{"compound": "Nb3SeS3", "space_group": "P63/m", "method": "r²SCAN", "resistivity times mean free path along worst axis [×10⁻¹⁶ Ω m²]": 143}
{"compound": "C15H17NO5S2", "space_group": "P2_1, no. 4", "method": "r2SCAN+rVV10", "electrons per atom (filled shells, C 2p)": 2.7, "band centre from the valence band top (filled shells, C 2p) [eV]": -5.39, "electrons per atom (filled shells, H 1s)": 0.6, "band centre from the valence band top (filled shells, H 1s) [eV]": -5.89, "electrons per atom (filled shells, O 2p)": 4.6, "band centre from the valence band top (filled shells, O 2p) [eV]": -3.76}